Within r²SCAN, BGaMo in No. 63 is found to have a magnetic moment of 0.00 μB/formula unit.